| Compound | Space group | Case | Method | Remark | Result |
|---|---|---|---|---|---|
| Ti₃SnB | P6₃/mmc, hexagonal | - | r2SCAN meta-GGA | - | computed band gap with spin-orbit coupling 0.00 eV |
| Al₀.₅₃Zr₀.₄₇O₁.₇₃₅ glass | - | - | r2SCAN+rVV10 | a learned potential made the glass | harmonic heat capacity (500 K) 0.695 J/(g K); harmonic heat capacity (600 K) 0.725 J/(g K) |
| cubic K₂LiAlF₆ | Fm3̄m, cubic | - | r2SCAN meta-GGA | - | highest polar longitudinal frequency 653 cm-1 |
| SrPd4In2Ga | R-3m | - | r2SCAN meta-GGA | - | mean Bader charge (Sr) 1.41 e; mean Bader charge (Pd) -0.72 e; mean Bader charge (In) 0.44 e; mean Bader charge (Ga) 0.57 e |
| 3C-silicon carbide | - | point defect Mo_{Si} | DD-RSH-CAM | - | transition level above valence band (+2/+1) 0.73 eV; transition level below conduction band (+2/+1) 1.73 eV; transition level above valence band (+1/0) 1.32 eV; transition level below conduction band (+1/0) 1.14 eV |
| TlBiNiCl₆ | P312, trigonal | - | r2SCAN+U+rVV10 | - | mean electron mass 9.80 electron masses |
| double perovskite Ba2ScTaO6 | Fm-3m | - | r2SCAN meta-GGA | - | bulk modulus 163 GPa |
| LaGeN2F | Cmcm | -2.4% uniaxial strain along [100] | HSE06 hybrid DFT | - | lowest optical phonon at the zone centre (negative if imaginary) 56.57 cm⁻¹ |
| Ba₄BiInO₈ | Cmmm, orthorhombic | - | r2SCAN meta-GGA | - | gap slope with pressure 29.5 meV/GPa; computed gap slope with log volume -2.94 eV; computed least direct gap slope with log volume -4.86 eV; hydrostatic bulk modulus 99.6 GPa |
| hexagonal InGaO₃ | P6₃/mmc, hexagonal | - | DFT (PBEsol) | without LO-TO splitting | top optical phonon 650 cm⁻¹ |
| Sb2S2Te | Cm | - | r2SCAN+D3(BJ) | - | computed band gap 0.82 eV |
| Sc₃BiSe₄Te₂ | Cm, monoclinic | - | r2SCAN meta-GGA | doubtful | mean electronic relative permittivity 9.881; long-wavelength refractive index (mean over directions) 3.143 |
| Ti₄Ni₃Zn₂ | C2/m, monoclinic | - | r2SCAN meta-GGA | - | mean Bader basin volume (Ti) 11.0 Å³; mean Bader basin volume (Ni) 15.9 Å³; mean Bader basin volume (Zn) 15.6 Å³ |
| Ni₅O₈ | P1̄, triclinic | - | r2SCAN+U | the magnetic order is undecided | largest atomic moment 1.57 μB; magnetisation 0.39 T; lead of parallel spins over the best other order 1 meV per magnetic atom |
| (1 0 0)-oriented Ba₂AuI₃ surface | P2₁/m, monoclinic | - | r2SCAN+rVV10 | - | surface energy 0.30 J/m² |
| BaSr₆Ir | C2/c, monoclinic | - | r2SCAN meta-GGA | - | energy of formation -0.13 eV per atom |
| Fr₂RbZrOF₅ | I4mm, tetragonal | - | r2SCAN meta-GGA | - | energy above hull 0.0 meV/atom; density 5.58 g/cm³; formation energy with spin-orbit coupling -3.336 eV/atom |
| Ca2MgAs2 | Cmc21 | - | r2SCAN+rVV10 shifted to the HSE06 gap | - | refractive index at 589 nm (along a) 3.19; refractive index at 589 nm (along b) 3.21; refractive index at 589 nm (along c) 3.18 |
| (011̄2)-oriented CaMoF₆ surface | R3̄, rhombohedral | terminated by F over 2 F | r2SCAN+U | - | outer atoms move out from slab middle (F) 0.02 Å |
| vanadium antimonate | I4₁md, tetragonal | - | r2SCAN meta-GGA | - | vibrational free energy (50 K) 75 meV/atom; vibrational free energy (100 K) 74 meV/atom; vibrational free energy (200 K) 68 meV/atom; vibrational free energy (298 K) 56 meV/atom; vibrational free energy (600 K) -17 meV/atom; vibrational free energy (1000 K) -168 meV/atom |
| KErS₂ | R3̄m, rhombohedral | - | r2SCAN+rVV10 | - | mean phonon frequency (K) 133 cm-1; mean phonon frequency (Er) 107 cm-1; mean phonon frequency (S) 230 cm-1 |
| SrBeAs₂ | Fmm2, orthorhombic | - | r2SCAN meta-GGA | - | states at the Fermi level 0.008 per eV per atom |
| Ag₃InAl₆ | P3̄m1, trigonal | - | SevenNet-l3i5 (machine-learned potential) | doubtful: it relaxed to a cell whose proportions differ from the given one's by over 8% | energy of formation 0.01 eV per atom |
| V₂WMn₃ | P4/mmm, tetragonal | - | r2SCAN meta-GGA | - | log moment slope with log volume 2.58; hydrostatic bulk modulus 111 GPa |